Calculated properties

C₁₀H₁₀F₄N₃NbO (Cc) | r2SCAN+rVV10 | shortest N–H bond length 1.02 Å | shortest C–H bond length 1.08 Å | shortest C–N bond length 1.33 Å | shortest H–F bond length 1.71 Å | shortest Nb–O bond length 1.78 Å | shortest Nb–F bond length 1.92 Å
Sn₂Zr₃Se₈ (C2/m) | r2SCAN+rVV10 with HSE06 band edges | p-type limit of E_F − E_V 0.32 eV | depth of the n-type pinning level below E_C 0.02 eV
Ba₂ZrS₄ (001) deposited on trigonal SiO₂ (10-11), lattice match 2 | r2SCAN+rVV10 | shortest interatomic distance across the interface 2.07 Å
ScAlB₂O₆ (R-3), evaluated at temperature T = 300 K | r2SCAN meta-GGA | lattice component of thermal conductivity (κ_l) 22 W/(m·K) | k_L (no isotope scattering) 22 W/(m·K) | κ_L at 100 nm grain size 14 W/(m·K) | lattice component of thermal diffusivity 7.9 mm²/s | isochoric volumetric heat capacity 2.75 MJ/(m³ K) | heat-capacity-weighted mean anharmonic linewidth relative to frequency (%) 0.83
V₄La₃SrO₁₆ (P-4m2) | r2SCAN meta-GGA | density ρ 4.35 g/cm^3
GaSiAsS (P3m1) | r2SCAN+rVV10 and r2SCAN (remark: signs depend on the cell's orientation) | e15 component of the piezoelectric stress tensor 0.01 C m⁻² | e22 component of the piezoelectric stress tensor 0.09 C m⁻² | e31 component of the piezoelectric stress tensor 0.05 C m⁻² | e33 component of the piezoelectric stress tensor -0.05 C m⁻²
Fm-3m PtSn2(110) on Cmce BaSiN2(010) | r2SCAN+rVV10 with HSE06 band edges (remark: this method failed a lab check: a barrier's change between two metals on one substrate) | Schottky barrier height for electrons 3.67 eV | Schottky barrier height for holes 0.46 eV
wurtzite GaSb (P63mc), Ga on Sb's site | r2SCAN+rVV10 with HSE06 band edges (remark: further charges may be stable) | E(-/2-) - E_VBM 0.10 eV | E_CBM - E(-/2-) 0.63 eV
FeLu₂LiO₆ (R-3), 120° spin spiral | HSE06 hybrid DFT | maximum atom-resolved spin moment 2.644 μ_B | ΔE vs. the FM-start solution -0.955 meV per Fe atom
Ta₄GeC₂ (Cmcm) | r2SCAN meta-GGA | per-atom electron population of the occupied C(2p) states 3.3 | normalized first moment of the occupied C 2p projected density of states about E_F -5.10 eV
sapphire (Al₂O₃), defect pair of chlorine at the oxygen position and germanium at the aluminum position (Cl(O)–Ge(Al)) | HSE06 hybrid DFT (remark: the host may rearrange around Cl_O(-1)) | E_b (Cl(O)⁻ + Ge(Al)⁻ -> (Cl(O)–Ge(Al))²⁻, energy released on pairing) 2.21 eV
La8AuIn2 (C2/m) | r2SCAN meta-GGA | ΔH_f -0.4 eV/atom
Fe₂CaO₄ (Pnma), evaluated at temperature T = 300 K | r2SCAN+U | size of cubic forces relative to harmonic forces in per cent for classical thermal motion 15 | 100 × τ_4ph⁻¹/τ_total⁻¹ for heat-carrying modes 5 | percentage of κ_lat carried by phonon coherences 9
Zr₁₃Lu₃C₁₄ (Pm-3m) | r2SCAN meta-GGA | mean atomic volume 14 A^3/atom
amorphous Si78Al22 oxynitride with 21% N | r2SCAN+rVV10 (remark: a learned potential made the glass) | density ρ 2.60 g/cm^3
PdMoTa₂ (Fm-3m) | PET-OMat-S (machine-learned potential) | mean atomic volume 17 A^3/atom